DFT results

Crystal & Space group & Theory & Remark & Net magnetic moment [μB per formula unit] \\
\hline
Cs2LaLuO4 & C2/m & r2SCAN & - & 0.00 \\
V$_{4}$CrMg$_{3}$P$_{16}$O$_{48}$ & P2, no. 3 & r2SCAN+U & the magnetic order is undecided & 8.00 \\